First-principles data

Q: What does r2SCAN shifted to the HSE06 gap give for CaBePF (P4/nmm)?
A: The computed offset of the absorption onset above the band gap is 0.80 eV, the energy at which direct absorption first reaches 10 per micrometre is 3.35 eV, the direct-transition absorption coefficient α(589 nm) is 0.017 per μm and the ideal PCE at 0.5 μm absorber thickness (direct transitions only) is 7.1 %.

Task: estimate the r²SCAN result for Sr3NiGa3 (C2/m).
Answer: Sr 4d PDOS at EF (states/eV/Sr atom) 0.44, Ni 3d PDOS at EF (states/eV/Ni atom) 0.54, Ga 4s PDOS at EF (states/eV/Ga atom) 0.026 and Ga 4p PDOS at EF (states/eV/Ga atom) 0.70

Q: What does r2SCAN+U give for Fr3MoF6 (Fm-3m)?
A: The E_form is -2.92 eV per atom.

Task: estimate the r2SCAN+U result for Cr3O5(OH) (Cm).
Answer: cell volume per atom 9.2 Å3/atom

Task: estimate the PET-OMat-S (machine-learned potential) result for HfGaAl2 (P4/mmm).
Answer: lowest Γ-point phonon frequency excluding acoustic modes (imaginary reported as negative) 108.7 cm⁻¹

Q: What does r2SCAN+rVV10 give for a neutral missing Zn atom (V_Zn) in ordered Cd0.25Zn0.75Te (P-43m) (Zn-rich)?
A: The formation energy before geometry optimization is 2.80 eV and the total moment difference (final − initial) is 0.0 μB.

Task: estimate the PET-OMat-S (machine-learned potential) result for CaZn2GaSi (I4mm).
Answer: bulk elastic modulus 62 GPa

Q: What does r²SCAN give for CaCuGa2Al (I-4m2)?
A: The rigidity modulus is 38.7 GPa, the Young's modulus is 98.7 GPa, the Poisson ratio is 0.28, the D_calc is 4.90 g cm⁻³, the incompressibility K is 72.5 GPa and the elastic anisotropy (universal index) is 0.25.

Task: estimate the r2SCAN+rVV10 result for NiPS3(001) [C2/m] on a Ta2O5(100) [C2/c] substrate.
Answer: work of separation 0.39 J m-2, shortest film–substrate distance 3.04 Å and potential step due to the interface dipole -0.18 eV

Q: What does r2SCAN+rVV10 give for C6H15SSb (P31c)?
A: The magnitude of e²qQ/h at the S site is 34.0 MHz and the highest S NQR frequency is 17.0 MHz.

Task: estimate the GW (G0W0 from HSE06) result for neutral Si on the Ge site (Si_Ge) in Si5CGe4 (I-4) (supercell size: 40 atoms).
Answer: computed width of the largest electronic gap close to EF 1.222 eV and computed gap between the highest occupied and lowest unoccupied levels 1.222 eV

Q: What does r²SCAN give for MgV2Ga4 (I4/mmm)?
A: The cell volume per atom is 15.9 Å3/atom.

Q: What does PBEsol give for a BeHg5Te6(010) slab (Cm) (20.2 Å thick layer)?
A: The surface EA is 4.49 eV.

Q: What does r²SCAN give for Hf2NbC2 (C2/c)?
A: The L* value is 71, the CIELAB a* is 4, the CIELAB b* is 1 and the metric chroma C*ab is 4.

Q: What does HSE06 give for the H self-interstitial (H_i) in BaCl2·H2O (Pnma)?
A: The (1-/1+) thermodynamic transition level above the valence band edge is 3.62 eV and the (1-/1+) thermodynamic transition level below the conduction band edge is 3.00 eV.

Task: estimate the PBEsol result for GaAlB3N5 (R3m) (at 10 GPa).
Answer: lowest Γ-point phonon frequency excluding acoustic modes (imaginary reported as negative) 120.0 cm⁻¹, direction-averaged lattice contribution to the thermal conductivity at room temperature 78.23 W/m·K, lattice thermal conductivity κ⊥ (normal to c) at room temperature 104.3 W/m·K and mean κ_lat of the monoisotopic crystal at room temperature 84.28 W/m·K